DFT results

VSnS2Se2 in P-3m1, +2% biaxial strain in the (0001) plane by HSEsol -> largest spin moment on one atom 1.431 μB
Ba3Cu2O5, (010) film, about 8 Å thick (on the ordered crystal's own axes), with Ca for the outermost Ba by r2SCAN -> largest spin moment on one atom 0.275 μB
CrN5Ti2Zr2 in Cm, #8, spins up-up-down by r2SCAN -> largest spin moment on one atom 2.316 μB, energy relative to the parallel start 79.53 meV per Cr atom
PtS8Sn2V in P-3m1, #164 by r2SCAN+SOC -> largest spin moment on one atom 1.353 μB, largest orbital moment on one atom, in size 0.019 μB
perovskite-type BNdRh3 by WC -> largest spin moment on one atom 2.929 μB
AuFeI4 in I-4, #82 by HSE06 (remark: not the ground state) -> largest spin moment on one atom 3.827 μB
Co2MoNiO6 in R3, #146 by EV93 -> largest spin moment on one atom 2.056 μB
Mn2CoO6 in P-31m, sheet, 2 layers by HSE03 (remark: doubtful) -> largest spin moment on one atom 2.997 μB
GdGaO3 in R-3c, on the lattice of GdAlO3 by r2SCAN -> largest spin moment on one atom 6.907 μB
CdMnTe2 in Pmm2, #25 by LDA (remark: not the ground state) -> largest spin moment on one atom 4.536 μB
As2FeIrRb in I-4m2, #119 by optB88-vdW+SOC -> largest spin moment on one atom 0.547 μB, largest orbital moment on one atom, in size 0.004 μB
FeIO in P2/c, #13 by r2SCAN+rVV10 -> largest spin moment on one atom 3.868 μB
Na4NpO5 in I4/m, #87, neutral O vacancy (V_O) (5-fold site), 30-atom cell by PBEsol (remark: doubtful) -> largest spin moment on one atom 1.681 μB
CrCs2F4 in I4/mmm, #139 by OFR2 (remark: not the ground state) -> largest spin moment on one atom 3.675 μB
manganese(II) carbodiimide (MnCN2) in P-6m2, #187 by AM05 -> largest spin moment on one atom 4.282 μB
CuO7P2Zn in C2, #5 by BEEF-vdW -> largest spin moment on one atom 0.654 μB
CdI4V in C2/m, #12 by LDA -> largest spin moment on one atom 2.561 μB
C4H12Br4FeP in F-43m, +2% biaxial strain in the (001) plane by r2SCAN+rVV10 -> largest spin moment on one atom 3.863 μB
C2CuF6O6S2 in P-1, #2, -0.5% uniaxial strain along [010] by HLE16 -> largest spin moment on one atom 0.565 μB
F6Fr3Ir in Fm-3m, #225, neutral Ir self-interstitial (Ir_i), 30-atom cell by PBEsol (remark: doubtful: differences from other cells or methods may come from unequal k-meshes, smearings or other settings) -> largest spin moment on one atom 0.527 μB
MnTa2S6 in C2/m by HSEsol -> largest spin moment on one atom 2.164 μB
manganese(II) tellurite (MnTeO3) in P21/c, #14 by r2SCAN (remark: not the ground state) -> largest spin moment on one atom 4.492 μB
CoH3Sc(100) surface in Cmcm, #63, 3.4 Å film by r2SCAN -> largest spin moment on one atom 0.979 μB